compound & space group & method & unit cell volume [Å³] & number of formula units Z \\
\hline
Ba₅Nb₈O₁₈ & No. 123 & r²SCAN & 421.3 & 1 \\